Q: What does SevenNet-l3i5 (machine-learned potential) give for D022 Ni3V?
A: The cell volume V (8 atoms) is 89.19 Å³.

Task: estimate the revTPSS result for cubic Li3PSe4 (P-43m).
Answer: cell volume V (Z = 1) 244.0 Å³

Q: What does r2SCAN meta-GGA give for trigonal Sn3MgLi2 (P-3m1)?
A: The cell volume V is 129.9 Å³ and the number of atoms in the cell is 6.

Q: What does r²SCAN+rVV10 give for triclinic Zr3O7 (P-1)?
A: The cell volume V is 972.0 Å³ and the number of formula units Z is 8.